DFT results

* AlCuPdZr (space group #216): LDA unit-cell volume (Z = 4) 243.2 Å³
* NbO<sub>5</sub>W (space group #26): PBEsol conventional cell volume 243.0 Å³, number of atoms in the cell 14